ScCl₃ (scandium trichloride) in R3̄
functional: PBE+D3(BJ)
remark: doubtful
unit cell volume (hexagonal axes): 618.6 Å³
number of atoms in the cell: 24